Calculated properties

Ag3(AsO4)2 in P21/c, at 300 K | r2SCAN | cubic-to-harmonic force ratio in percent at classical thermal displacements 19 | percentage of the inverse lifetime of heat-carrying phonons due to four-phonon collisions 26 | percentage of lattice thermal conductivity from wave-like tunnelling 23
Ca2ZrTiSi2O10 in P-1, at 300 K | r2SCAN | cubic-to-harmonic force ratio in percent at classical thermal displacements 14 | percentage of the inverse lifetime of heat-carrying phonons due to four-phonon collisions 14 | percentage of lattice thermal conductivity from wave-like tunnelling 18
KHoBeF6 in P21/m, at 300 K | r2SCAN | cubic-to-harmonic force ratio in percent at classical thermal displacements 19 | percentage of the inverse lifetime of heat-carrying phonons due to four-phonon collisions 27 | percentage of lattice thermal conductivity from wave-like tunnelling 32
C14H12Co3N2O12 in P-1, at 300 K | r2SCAN+rVV10 | cubic-to-harmonic force ratio in percent at classical thermal displacements 13 | percentage of the inverse lifetime of heat-carrying phonons due to four-phonon collisions 23 | percentage of lattice thermal conductivity from wave-like tunnelling 25
Rb2YPuO6 in Fm-3m, at 300 K | r2SCAN | cubic-to-harmonic force ratio in percent at classical thermal displacements 15 | percentage of the inverse lifetime of heat-carrying phonons due to four-phonon collisions 11 | percentage of lattice thermal conductivity from wave-like tunnelling 3
SmScO3 in Pnma, at 300 K | r2SCAN | cubic-to-harmonic force ratio in percent at classical thermal displacements 14 | percentage of the inverse lifetime of heat-carrying phonons due to four-phonon collisions 12 | percentage of lattice thermal conductivity from wave-like tunnelling 10
Mg3Si9B36C in R3m, at 600 K | r2SCAN | cubic-to-harmonic force ratio in percent at classical thermal displacements 18
SiO2 in P21/c, at 300 K | r2SCAN | cubic-to-harmonic force ratio in percent at classical thermal displacements 12
SrCuCrS3 in Cmcm, at 300 K | r2SCAN | cubic-to-harmonic force ratio in percent at classical thermal displacements 21 | percentage of the inverse lifetime of heat-carrying phonons due to four-phonon collisions 10 | percentage of lattice thermal conductivity from wave-like tunnelling 4
MgSn(PO4)2 in C2/m, at 600 K | r2SCAN | cubic-to-harmonic force ratio in percent at classical thermal displacements 18 | percentage of the inverse lifetime of heat-carrying phonons due to four-phonon collisions 11 | percentage of lattice thermal conductivity from wave-like tunnelling 11
SrTaF7 in P21/m, at 300 K | r2SCAN | cubic-to-harmonic force ratio in percent at classical thermal displacements 16 | percentage of the inverse lifetime of heat-carrying phonons due to four-phonon collisions 22 | percentage of lattice thermal conductivity from wave-like tunnelling 30
SrBi2O6 in P63/mcm, at 300 K | r2SCAN | cubic-to-harmonic force ratio in percent at classical thermal displacements 15 | percentage of the inverse lifetime of heat-carrying phonons due to four-phonon collisions 7 | percentage of lattice thermal conductivity from wave-like tunnelling 3